Computed values

Ca8Mg2Cu in C2/m
functional: r2SCAN
average partial charge on calcium by Bader partitioning: 1.09 e
average partial charge on magnesium by Bader partitioning: -2.73 e
average partial charge on copper by Bader partitioning: -3.25 e

Mg₃Rh₄Zr in R3̄m
functional: r2SCAN
average partial charge on magnesium by Bader partitioning: 1.58 e
average partial charge on zirconium by Bader partitioning: 1.65 e
average partial charge on rhodium by Bader partitioning: -1.60 e

Bi₂Mg in I4/mmm
functional: r2SCAN+rVV10
average partial charge on magnesium by Bader partitioning: 1.53 e
average partial charge on bismuth by Bader partitioning: -0.77 e

AlIn₂Pd₂ in P3̄m1
functional: r2SCAN
average partial charge on palladium by Bader partitioning: -1.24 e
average partial charge on indium by Bader partitioning: 0.45 e
average partial charge on aluminum by Bader partitioning: 1.58 e

AgK₅P₂ in P6₃/mmc
functional: r2SCAN+rVV10
average partial charge on potassium by Bader partitioning: 0.73 e
average partial charge on silver by Bader partitioning: -0.42 e
average partial charge on phosphorus by Bader partitioning: -1.60 e

Ag₃AlLa₂ in Fmmm
functional: r2SCAN
average partial charge on lanthanum by Bader partitioning: 1.41 e
average partial charge on silver by Bader partitioning: -0.98 e
average partial charge on aluminum by Bader partitioning: 0.10 e

O₅SeTa in P1
functional: r2SCAN
average partial charge on tantalum by Bader partitioning: 3.00 e
average partial charge on selenium by Bader partitioning: 2.62 e
average partial charge on oxygen by Bader partitioning: -1.13 e

C₁₅H₁₄N₄O₆ in P1̄
functional: r2SCAN+rVV10
average partial charge on carbon by Bader partitioning: 0.26 e
average partial charge on hydrogen by Bader partitioning: 0.11 e
average partial charge on oxygen by Bader partitioning: -0.73 e
average partial charge on nitrogen by Bader partitioning: -0.26 e